Simulation summary

Formula; Space group; Theory; Remark; Result
AsMgSbSn; No. 160; BEEF-vdW; -; unit-cell volume (hexagonal axes, 12 atoms) 388.0 Å³
InAl3N2As2; P3m1; HISS; -; "unit-cell volume 137.6 Å³; number of formula units Z 1"
Cd3Tm; No. 63; r2SCAN; -; "unit-cell volume (Z = 4) 362.2 Å³; volume per atom 22.64 Å³"
In3GaAs2Sb2; Pmm2; PBE+D3(BJ); -; unit-cell volume (8 atoms) 245.5 Å³
CdSc6SiZn4; No. 65; HSE06; -; "unit-cell volume 458.1 Å³; number of atoms in the cell 24"
CoMo7; No. 65; MACE-MPA-0 (machine-learned potential); -; "unit-cell volume 242.6 Å³; number of atoms in the cell 16"
RbNa2; P-3m1; MACE-MPA-0 (machine-learned potential); -; unit-cell volume (Z = 2) 317.7 Å³
C14H14N4O6; P-1; r2SCAN+rVV10; -; "unit-cell volume (Z = 1) 325.3 Å³; volume per atom 8.560 Å³"
Cl3GeH4N; No. 146; LDA; doubtful: it relaxed to a cell whose proportions differ from the given one's by over 8%; unit-cell volume (hexagonal axes, Z = 3) 405.1 Å³
B6MgNbTi; No. 187; r2SCAN; -; unit-cell volume (Z = 1) 80.82 Å³
HgN2; No. 12; rev-vdW-DF2; -; unit-cell volume (Z = 2) 156.3 Å³
KBa2NbO4(O2); Pnma; r2SCAN; -; unit-cell volume (40 atoms) 762.4 Å³
O8Ta2Zn3; No. 15; r2SCAN+rVV10; -; unit-cell volume (52 atoms) 629.2 Å³
EuO6SrTi2; No. 121; PBEsol; -; "unit-cell volume (20 atoms) 233.5 Å³; volume per atom 11.67 Å³"
CaZn2Si4As6; P3; r2SCAN; -; "unit-cell volume 316.8 Å³; number of atoms in the cell 13; volume per atom 24.37 Å³"
calcium fluoride; No. 225; revPBE+D3; -; unit-cell volume (12 atoms) 166.8 Å³